Calculations on trigonal BaIrRhO<sub>6</sub> [P-31m] with PBEsol yield a unit cell volume (18 atoms) of 264.3 Å³ and a volume per atom of 14.68 Å³.

Calculations on hexagonal K<sub>2</sub>HfO<sub>3</sub> [P6<sub>3</sub>/mcm] with r2SCAN yield a volume of the unit cell (24 atoms) of 362.9 Å³.

Calculations on tetragonal CuHg<sub>2</sub>AlS<sub>4</sub> [I-4] with r²SCAN+rVV10 yield a unit cell volume of 344.3 Å³ and a number of atoms in the cell of 16.

With HSE06, we obtain for orthorhombic AlRh [Cmmm] a volume of the conventional unit cell (4 atoms) of 52.33 Å³.

Calculations on trigonal Sc<sub>2</sub>GaN<sub>3</sub> [P3m1] with r²SCAN+SOC yield a unit cell volume (6 atoms) of 80.59 Å³ and a volume per atom of 13.43 Å³.

With SG4, we obtain for orthorhombic Ba<sub>3</sub>SiO [Imma] a unit cell volume of 589.7 Å³ and a number of formula units Z of 4.

Calculations on orthorhombic MgAg<sub>2</sub>GeSe<sub>4</sub> [Ama2] with MACE-MPA-0 (machine-learned potential) yield a unit-cell volume (Z = 4) of 865.3 Å³ and a volume per atom of 27.04 Å³.

Calculations on Ti10B5CSi4 [Pm] with r2SCAN yield a unit cell volume of 265.7 Å³ and a number of atoms in the cell of 20.

With r2SCAN, we obtain for Nb2Si2SbTe [P4mm] a volume of the conventional unit cell (Z = 1) of 112.6 Å³ and a volume per atom of 18.76 Å³.

Calculations on rhombohedral Sb<sub>6</sub>WO<sub>12</sub> [R-3] with r2SCAN yield a volume of the unit cell (hexagonal axes) of 926.6 Å³ and a number of atoms in the cell of 57.

Calculations on tetragonal Cu<sub>2</sub>HfRuS<sub>5</sub> [I-4] with r²SCAN+rVV10 yield a cell volume V of 2539 Å³ and a number of formula units Z of 16.

With MACE-MPA-0 (machine-learned potential), we obtain for orthorhombic W<sub>2</sub>Mo [Cmmm] a conventional cell volume (12 atoms) of 190.8 Å³.

With PET-OMat-S (machine-learned potential), we obtain for GeSb2Se4 [I-4m2] a conventional cell volume (Z = 2) of 375.1 Å³.

With vdW-DF-cx, we obtain for tetragonal lanthanum oxyiodide (LaOI) [P4/nmm] a volume of the unit cell (6 atoms) of 153.7 Å³ and a volume per atom of 25.61 Å³.

Calculations on Y3AlO [Pm-3m] with r2SCAN yield a cell volume V (5 atoms) of 105.1 Å³ and a volume per atom of 21.02 Å³.

With HSE06, we obtain for orthorhombic TiVRu<sub>2</sub>N<sub>2</sub> [Imm2] a unit-cell volume of 132.2 Å³ and a number of formula units Z of 2.

With PBE+D3, we obtain for Ti<sub>2</sub>GaN MAX phase a unit cell volume (8 atoms) of 101.0 Å³.

Calculations on cubic MgPdSn [F-43m] with PBEsol yield a conventional cell volume of 246.8 Å³, a number of atoms in the cell of 12 and a volume per atom of 20.57 Å³.

Calculations on TlKMnF4 [I4mm] with CHGNet 0.3.0+D3(BJ) (machine-learned potential) yield a cell volume V (14 atoms) of 241.0 Å³ and a volume per atom of 17.21 Å³.

Calculations on MoPAs [Cmc21] with r2SCAN yield a unit cell volume of 190.0 Å³ and a number of atoms in the cell of 12.

With PBE, we obtain for cubic Er<sub>4</sub>Mn<sub>7</sub>Si<sub>6</sub> [Im-3m] a conventional cell volume of 552.2 Å³ and a number of formula units Z of 2.

Calculations on PtN2 [Pa-3] with HSE06 yield a unit cell volume of 109.4 Å³, a number of atoms in the cell of 12 and a volume per atom of 9.119 Å³.

With SevenNet-l3i5 (machine-learned potential), we obtain for trigonal Ti<sub>5</sub>HfN<sub>6</sub> [P-3m1] a cell volume V of 119.5 Å³, a number of atoms in the cell of 12 and a volume per atom of 9.959 Å³.

Calculations on BeB2S4 [P42/m] with r2SCAN yield a unit-cell volume (14 atoms) of 336.0 Å³.